First-principles data

* substitutional In on the Ga site at the Pt(311)/GaN(10-10) interface, 2.02·10¹⁴ at./cm²: hybrid DFT (HSE06) (remark: an idealized interface; the same calculation in r2SCAN failed its lab check on Si and Ge) energy at the Ga site in bulk GaN relative to the main interface site 0.79 eV, energy to move the dopant from the main interface site to the Ga site in the third atomic layer of GaN 0.66 eV, impurity energy on the Ga sublattice in the first atomic plane of GaN, referenced to the principal interfacial site -0.02 eV
* As in place of Si at the interface of C54-TiSi2(010) on Si(001), 1.35×10¹⁴ per cm²: DFT (r2SCAN) (remark: the contact is strongly strained; an idealized interface; this method failed its lab check) energy on the substitutional site in the interior of Si relative to the main interface site 0.93 eV, E(Si site, 7th Si atomic layer) − E(main interface site) 0.83 eV, solute energy relative to the main interface site (Si site, third atomic layer on the Si side) 0.18 eV, energy difference ΔE for Si-site substitution in the first Si atomic layer, measured from the main interface site 0.14 eV, layer-resolved impurity site energy, silicon site, atomic layer 2 of TiSi2 (C54 phase), vs. main interface site 0.00 eV, ΔE for Si-site substitution in atomic layer 3 of C54-TiSi2, relative to the main interface site 0.18 eV
* Al substituting for Si at the Er3Si5(11-21)/Si(001) interface, 1.69·10¹⁴ at./cm²: DFT (r2SCAN) (remark: another sort of site lies lower; an idealized interface; this method failed its lab check) ΔE (interface interstitial minus main interface site) -0.24 eV, energy at the Si site in bulk Er3Si5 relative to the main interface site -0.13 eV
* NiSi2(111)/Si(111) interface (type B) with Pt substituted for Ni, 1.95·10¹⁴ at./cm²: DFT (r2SCAN) (remark: an idealized interface; this method failed its lab check) energy on the substitutional site in the interior of Si relative to the main interface site 1.39 eV, energy at the Ni site in the second atomic layer of NiSi2 relative to the main interface site 0.00 eV, energy at the Ni site in bulk NiSi2 relative to the main interface site 0.24 eV
* Si(001)/Pt2Si(001) heterointerface with Ga atoms occupying Si sites, 1.69·10¹⁴ at./cm²: hybrid DFT (HSE06) (remark: another sort of site lies lower; the contact is strongly strained; an idealized interface; the same calculation in r2SCAN failed its lab check) energy on the substitutional site in the interior of Si relative to the main interface site 0.94 eV, solute energy relative to the main interface site (Si site, third atomic layer on the Si side) 0.43 eV, energy difference ΔE for Si-site substitution in the first Si atomic layer, measured from the main interface site 0.25 eV, impurity energy on the Si sublattice in the first atomic plane of Pt2Si, referenced to the principal interfacial site 0.00 eV, energy at the Si site in bulk Pt2Si relative to the main interface site 0.60 eV
* Na as an interstitial at the interface of SiO2 on Si(111), abrupt model, 1.95×10¹⁴ per cm²: hybrid DFT (HSE06) (remark: energies inside the insulator are largely the cost of charging the slab; a lone dopant may differ; an idealized interface; this method failed its lab check) energy of the interstitial configuration in the interior of silicon, measured from the primary interface site 2.38 eV, relative energy of the impurity substituting for O at the interface, referenced to the main interface site 0.05 eV, ΔE (interface interstitial minus main interface site) 0.00 eV